DFT results

* TiAsSe4 (space group C2/m, No. 12): r2SCAN+rVV10 cell volume 275.0 Å³, number of formula units Z 2
* NbWMo2Ge8 (space group Pmmm, No. 47): AM05 unit cell volume (Z = 1) 182.4 Å³, volume per atom 15.20 Å³
* SrSiF6 (space group P42/mcm): DFT (r2SCAN) unit cell volume (16 atoms) 200.6 Å³
* Ni3Ga (space group Fm-3m): MACE-MPA-0 (machine-learned potential) unit cell volume 183.9 Å³, number of formula units Z 4
* InAl2PAs2 (space group P3m1): PET-OMAD-S (machine-learned potential) unit-cell volume (6 atoms) 142.1 Å³, volume per atom 23.68 Å³
* Ti4WV3C4 (space group R3m, No. 160): PET-OMAD-S (machine-learned potential) unit cell volume (hexagonal axes) 429.8 Å³, number of formula units Z 3
* Cd3ZnTe2Se2 (space group Amm2, No. 38): vdW-DF-cx volume of the unit cell 472.5 Å³, number of atoms in the cell 16, volume per atom 29.53 Å³
* TaZnAl2 (space group I4/mmm): BLYP unit cell volume 132.7 Å³, number of atoms in the cell 8
* LiScO2 (lithium scandate) (space group I41/amd, No. 141): SCAN unit cell volume (Z = 4) 161.4 Å³
* Sc12Cu6In (space group Im-3, No. 204): DFT (r2SCAN) unit cell volume 765.7 Å³, number of formula units Z 2
* chalcopyrite copper gallium telluride (space group I-42d, No. 122): r2SCAN+rVV10 unit cell volume 431.2 Å³, number of formula units Z 4
* Sn5Se6 (space group C2/m, No. 12): r2SCAN+rVV10 unit cell volume 598.4 Å³, number of formula units Z 2
* In3As2Sb (space group I-4m2, No. 119): DFT-PBE unit cell volume (Z = 2) 378.7 Å³
* SnGeSc4Te8 (space group C222, No. 21): PET-OMAD-S (machine-learned potential) volume of the unit cell 809.7 Å³, number of formula units Z 2, volume per atom 28.92 Å³
* LiSrBi (space group P4/nmm, No. 129): MS0 conventional cell volume (Z = 2) 175.2 Å³
* KC2N3 (potassium dicyanamide) (space group C2/m, No. 12): HSE06+D3 conventional cell volume 313.4 Å³, number of atoms in the cell 24, volume per atom 13.06 Å³
* CsLaGeS4 (space group P21, No. 4): DFT-PBEsol cell volume V 398.0 Å³, number of formula units Z 2, volume per atom 28.43 Å³
* rhombohedral gallium trifluoride: DFT-PBEsol cell volume (hexagonal axes, Z = 6) 281.2 Å³
* TiRuSb2O8 (space group Amm2): SevenNet-0 (machine-learned potential) cell volume (24 atoms) 314.2 Å³, volume per atom 13.09 Å³
* CaMg3As2N6 (space group P1, No. 1): DFT-PBEsol conventional cell volume (Z = 1) 152.6 Å³, volume per atom 12.72 Å³
* YbSb2O4Br (space group P4/mmm, No. 123): DFT (r2SCAN) volume of the conventional unit cell 128.5 Å³, number of atoms in the cell 8
* NiNb2O6 (nickel niobate) (space group P42/mnm, No. 136): CHGNet 0.3.0 (machine-learned potential) unit cell volume 213.2 Å³, number of atoms in the cell 18, volume per atom 11.85 Å³
* SrIrIn2 (space group Cmcm, No. 63): r2SCAN+rVV10 unit cell volume (Z = 4) 380.6 Å³, volume per atom 23.79 Å³
* Mg5Se2Te3 (space group I-4m2): DFT (LDA) cell volume 600.2 Å³, number of formula units Z 2, volume per atom 30.01 Å³
* D022 tantalum trialuminide: DFT-PBE cell volume (8 atoms) 127.8 Å³
* CsBH4 (caesium borohydride) (space group F-43m, No. 216): DFT (r2SCAN) conventional cell volume (24 atoms) 394.9 Å³
* Rb2BeSiTe2Se2 (space group C2/c, No. 15): r2SCAN+rVV10 unit-cell volume 1030 Å³, number of atoms in the cell 32
* Zr2RuC (space group P63/mmc, No. 194): MACE-MPA-0 (machine-learned potential) conventional cell volume 125.6 Å³, number of formula units Z 2
* Co2Pt2Ni5 (space group C2/m, No. 12): EAM (force field) conventional cell volume 206.7 Å³, number of formula units Z 2, volume per atom 11.48 Å³
* Ra2Zn4AsP3 (space group Amm2, No. 38): PET-MAD-S 1.6 (machine-learned potential) volume of the conventional unit cell (20 atoms) 459.1 Å³
* TiGe (space group P63/mmc): DFT (r2SCAN) volume of the unit cell (4 atoms) 85.56 Å³, volume per atom 21.39 Å³
* RbKCdS2 (space group I-4m2, No. 119): PET-OMat-S (machine-learned potential) unit cell volume (10 atoms) 320.7 Å³